Computed values

NaLa3ZnO6 (space group R-3c)
functional: r²SCANh
magnetic moment per formula unit: 0.00 μB

RbNa7Fe2O6 (space group C2/m)
functional: PBE+U
remark: another spin order may be lower
magnetic moment per formula unit: 8.0 μB

Ag2Mo3O9(SeO3) (space group P21/c)
functional: r2SCAN meta-GGA
magnetic moment per formula unit: 0.00 μB

Ba2CuS3 (space group Immm)
functional: r2SCAN meta-GGA
magnetic moment per formula unit: 0.00 μB

MnNb3O6 (space group C2/m)
functional: r2SCAN meta-GGA
magnetic moment per formula unit: 0.00 μB

PbFeU6O16 (space group Immm)
functional: r²SCAN+U+rVV10
remark: the magnetic order is undecided
magnetic moment per formula unit: 12.0 μB

BaTi5O11 (space group P21/c)
functional: HSE06 hybrid DFT
magnetic moment per formula unit: 0.00 μB

delafossite AgTaN2
functional: HSEsol
magnetic moment per formula unit: 0.00 μB

CuCrSe2 (copper chromium diselenide) (space group R3m)
functional: r2SCAN meta-GGA
remark: other calculations of this phase find no net moment
magnetic moment per formula unit: 3.00 μB

Hf3Ni3Sb4 (space group I-43d)
functional: optB88-vdW
magnetic moment per formula unit: 0.00 μB

Ru3Co3Ni2 (space group Pmm2)
functional: HSE06 hybrid DFT
remark: another spin order may be lower
magnetic moment per formula unit: 7.71 μB

HfZr2VS8 (space group C222)
functional: MS1
remark: another spin order may be lower
magnetic moment per formula unit: 1.01 μB

galaxite (manganese(II) aluminate)
functional: DFT (PBEsol)
remark: not the ground state
magnetic moment per formula unit: 5.00 μB

Co2AgCu3 (space group Pm)
functional: DFT (PBEsol)
remark: another spin order may be lower
magnetic moment per formula unit: 3.04 μB

Zn11Se10Cl2 (space group P-4m2)
functional: r²SCAN+rVV10
magnetic moment per formula unit: 0.00 μB

Fe3Ni4Pt (space group I4/mmm)
functional: DFT (PBEsol)
remark: another spin order may be lower
magnetic moment per formula unit: 10.97 μB

Co5Al8 (space group I-43m)
functional: r2SCAN meta-GGA
magnetic moment per formula unit: 0.00 μB